{"compound": "Fe1 Mg1 Sc3", "space_group": "Pmma", "method": "DFT-r2SCAN", "total magnetic moment per formula unit [μB]": 0.00}
{"compound": "Mg14MnTiO16", "space_group": "Pmmm", "method": "r2SCAN+U", "total magnetic moment per formula unit [μB]": 0.00}